Simulation summary

crystal & symmetry & system & theory & remark & result \\
\hline
Rb2Mg5Pb3 & I4/mmm & - & r²SCAN & - & wavelength at the reflectance minimum 460 nm; reflectivity at the dip 55 % \\
P-4m2 AlInP2(100) [zincblende (110)] on P-3m1 BaMg2As2(0001) & - & - & r²SCAN+rVV10 with HSE06 band edges & - & valence band step from BaMg$_2$As$_2$ to AlInP$_2$ -0.179 eV; conduction band step from BaMg$_2$As$_2$ to AlInP$_2$ 0.434 eV \\
trigonal PtPd$_2$ (10-10) & P-3m1 & - & r²SCAN+rVV10 & - & electron work function 5.20 eV \\
ZrCu3 & C2/m & neutral Cu-on-Zr antisite (16-fold site), 36-atom cell, Cu-rich & HSE & doubtful: it includes the strain energy of another functional's geometry & defect formation enthalpy ΔH$_f$ -0.19 eV \\
trigonal LaAlP$_2$O$_8$ & P-3 & - & r²SCAN & - & static relative permittivity 16.1 \\
monoclinic C$_5$H$_4$N$_2$O$_5$Pb (011) & P2$_1$/c & top layer HO, then CN (out of C$_2$H$_5$ON$_2$), CH$_5$ON (out of C$_2$H$_5$ON$_2$) and C & r²SCAN+rVV10 & - & position of filled surface states above the valence band edge 0.42 eV; mean of the two principal surface stresses (tension positive) 0.3 N/m \\
Y4PdAg2Al & R-3m & - & r²SCAN & - & bulk elastic modulus 76 GPa \\
tetragonal BTON & P4/mmm & - & HSE06 with spin–orbit coupling & - & intrinsic σ/τ at 900 K 0.0013 ×10¹⁸ per Ω m s \\
monoclinic PtNa$_2$S$_3$ & C2/m & - & r²SCAN & - & energy above the convex hull 0.0 meV per atom; cohesive energy (E$_{coh}$) 3.67 eV atom⁻¹; density 4.87 g/cc; DFT+SOC formation energy -0.888 eV atom⁻¹ \\
tetragonal Al$_4$CuPt & P4/mmm & - & r²SCAN & - & bandgap calculated with spin–orbit coupling (SOC) 0.00 eV \\
2H-MoTe2 & P63/mmc & - & r²SCAN with spin–orbit coupling & The undoped crystal's own electrons and holes change the coefficient by 10 μV/K or more up to 10¹⁹ per cm³ at 900 K, and the second set's often at heavier doping and lower temperature too. Those values, of which some even have their sign reversed, hang on the gap, and on giving electrons and holes the same relaxation time. r2SCAN usually makes a gap too narrow. HSE06 gives these bands a gap of 1.15 eV & S (undoped, τ ∝ 1/DOS, 600 K) -239 uV/K; S (undoped, τ ∝ 1/DOS, 900 K) -136 uV/K \\
ZnInAlTe4 & I-4 & - & r²SCAN+rVV10 & - & C$_{16}$ 0.8 GPa \\